Simulation summary

compound & symmetry & system & functional & remark & binding energy of an extra silver atom to the host lattice [eV] \\
\hline
Ga$_{5}$SbSe$_{16}$Zn$_{6}$ & P$\bar{4}$ & Ag$_{i}$ & r2SCAN+rVV10 & may include the filling of a band & -0.22 \\